DFT results

| Formula | Space group | Case | Method | Remark | Result |
|---|---|---|---|---|---|
| CeOs4B4 | P42/n | (100) surface, ending in half a plane of Ce over Os | r2SCAN | - | moment within spheres of topmost atoms (Ce) 0.99 μB |
| Ba2Mn3Sb2O2 | I4/mmm | (101) surface, ending in half a plane of MnO over Sb | r2SCAN | - | moment within spheres of topmost atoms (Mn) 4.01 μB |
| (100)-oriented InCo2Pr surface | Pmma | top layer a half-occupied layer of Co, then PrCoIn | r2SCAN | 4f moments left out | moment within spheres of topmost atoms (Co) 2.05 μB |
| EuPdH3 | Pm-3m | (111) surface, ending in half a plane of Pd over EuH3 | r2SCAN | - | moment within spheres of topmost atoms (Eu) 6.75 μB |
| (001)-oriented Ca2V2O9 surface | C2/c | top layer O, then O | r2SCAN | - | moment within spheres of topmost atoms (O) 0.00 μB |
| (10-10)-oriented GaFeLa3S7 surface | P6_3 | top layer a half-occupied layer of Fe, then 2 S | r2SCAN | - | moment within spheres of topmost atoms (Fe) 3.09 μB |
| (01-1)-oriented RhSrF6 surface | P-1 | top layer F, then F and F | r2SCAN | - | moment within spheres of topmost atoms (Rh) 0.57 μB |
| (001)-oriented Fe2CuSr3O8 surface | Pmmm | top layer a half-occupied layer of CuO, then O | r2SCAN | - | moment within spheres of topmost atoms (Fe) 3.05 μB |